DFT results

Formula & Space group & Theory & Remark & Formation energy [eV per atom] & experiment \\
\hline
orthorhombic Y2Se3 & Immm, no. 71 & r2SCAN+rVV10 & - & -2.18 & - \\
NdTbGaAlO6 & P21 & HSE06 & - & -3.10 & - \\
Cu2Ge(PO4)2(OH)2·4H2O & P21/c & r2SCAN+U & - & -1.50 & - \\
monoclinic CsCeF5 & P21/c, no. 14 & r2SCAN & - & -3.79 & - \\
monoclinic Hg6SSe2Te3 & Pm, no. 6 & BEEF-vdW & doubtful: it includes the strain energy of another functional's geometry & -0.02 & - \\
tetragonal Ti4NbPt5 & P4/mmm, no. 123 & r2SCAN & - & -0.93 & - \\
orthorhombic TaCd & Cmme, no. 67 & MACE-MPA-0 (machine-learned potential) & - & 0.12 & - \\
MgHf2Pd9 & P4/mmm & r2SCAN & - & -0.77 & - \\
monoclinic EuC2 & C2/c, no. 15 & PET-OMat-S (machine-learned potential) & - & -0.11 & EuC2 (phase not stated): formation enthalpy -38.3 kJ/mol (298 K) \\
rhombohedral Na8CeO6 & R-3, no. 148 & r2SCAN & - & -1.88 & - \\
hexagonal Zr3GaC2 & P63/mmc, no. 194 & r2SCAN & - & -0.92 & - \\
tetragonal Ti3Au & I4/mmm, no. 139 & HSE06 & doubtful: it includes the strain energy of another functional's geometry & -0.20 & - \\
orthorhombic CuSiO3 & Pmma, no. 51 & r2SCAN+rVV10 & - & -2.10 & - \\
tetragonal Cs2HgS2 & I4/mmm, no. 139 & r2SCAN & - & -1.03 & - \\
orthorhombic RuNiAg5Al & Pmm2, no. 25 & SevenNet-l3i5 (machine-learned potential) & - & 0.17 & - \\
tetragonal V5GaAl2 & I4/mmm, no. 139 & WC & doubtful: it includes the strain energy of another functional's geometry & -0.17 & - \\